Simulation summary

Q: What does SevenNet-0 (machine-learned potential) give for monoclinic cadmium metastannate (CdSnO3) (space group C2/m, #12)?
A: The volume of the conventional unit cell is 283.5 Å³ and the number of formula units Z is 4.

Q: What does r²SCAN give for K2CaP2O6 (space group C2/m)?
A: The volume of the conventional unit cell is 325.2 Å³ and the number of formula units Z is 2.